First-principles data

K2NiF4-type PbBa2O4 by PET-OMAD-S (machine-learned potential) -> conventional cell volume 247.0 Å³, number of formula units Z 2
Sn2RhMg8 (#71) by r2SCAN meta-GGA -> unit-cell volume 467.3 Å³, number of atoms in the cell 22
AlNaO2 (#9) by HSE06 hybrid DFT -> conventional cell volume (64 atoms) 780.8 Å³, volume per atom 12.20 Å³
CuNiTiSi2 (#119) by SevenNet-0 (machine-learned potential) -> unit cell volume (Z = 2) 133.2 Å³, volume per atom 13.32 Å³
In3CuP2S2 (#115) by r2SCAN meta-GGA -> unit cell volume 187.4 Å³, number of formula units Z 1
Cu3Co (#166) by r2SCAN meta-GGA -> cell volume V (hexagonal axes, Z = 3) 136.0 Å³
Ti2NH3 (#164) by r2SCAN meta-GGA -> unit cell volume (6 atoms) 40.92 Å³, volume per atom 6.820 Å³
Al2GaInN4 (#6) by PBE+D3(BJ) -> volume of the conventional unit cell 95.07 Å³, number of formula units Z 1, volume per atom 11.88 Å³
Ru (#229) by HSE06 hybrid DFT -> unit cell volume (2 atoms) 27.35 Å³
Pd5SrGe2 (#71) by MACE-MPA-0 (machine-learned potential) -> unit cell volume 294.5 Å³, number of formula units Z 2
Ta2ON2 (#157) by r2SCAN meta-GGA -> cell volume V (Z = 3) 171.2 Å³, volume per atom 11.41 Å³
ordered Mg0.25Zn0.75S (#121) by r2SCANh -> unit cell volume (16 atoms) 325.1 Å³
ordered MoS0.25Se1.75 (#8) by MACE-MPA-0+D3(BJ) (machine-learned potential) -> volume of the unit cell 477.8 Å³, number of atoms in the cell 24
AgKCsSb (#11) by DFT (PBEsol) -> unit cell volume (8 atoms) 291.1 Å³
In3Au (#223) by r2SCAN meta-GGA -> cell volume V (Z = 2) 189.5 Å³, volume per atom 23.68 Å³
C4H10Sb (#2) by r2SCAN+rVV10 -> cell volume V (Z = 4) 583.2 Å³
WCr3Ag2Sc2O16 (#115) by DFT (PBEsol) -> cell volume 300.8 Å³, number of formula units Z 1
rock-salt PbSe (#225) by DFT (PBEsol) -> volume of the conventional unit cell (Z = 4) 226.7 Å³, volume per atom 28.33 Å³
InY2S (#166) by r2SCAN+rVV10 -> unit cell volume (hexagonal axes, 12 atoms) 297.1 Å³
SrRh4Ga6 (P-6m2) by r2SCAN meta-GGA -> unit cell volume (Z = 1) 183.0 Å³
Bi4Au4Ca (#87) by DFT (PBEsol) -> cell volume V 467.3 Å³, number of formula units Z 2, volume per atom 25.96 Å³
Cu4Nd3Si4 (#71) by r2SCAN meta-GGA -> volume of the conventional unit cell (Z = 2) 406.1 Å³
CV2 (P-3m1) by SevenNet-0 (machine-learned potential) -> conventional cell volume (Z = 1) 32.97 Å³
CuIrZr4 (#65) by r2SCAN+rVV10 -> conventional cell volume (Z = 2) 229.6 Å³